LaScSb in I4/mmm, #139 / r2SCAN+rVV10 / Cv(50 K) 31.2 J/(mol K) / Cv(100 K) 56.7 J/(mol K) / Cv(200 K) 69.3 J/(mol K) / Cv(298 K) 72.3 J/(mol K) / Cv(600 K) 74.1 J/(mol K) / Cv(1000 K) 74.7 J/(mol K)